DFT results

NiNbO4 in No. 13 by GGA-PBEsol => total moment μ_tot 1.00 μB per formula unit
Mn5Pt3Ni4 in Pm by GGA-PBEsol (remark: not the ground state) => total moment μ_tot 18.48 μB per formula unit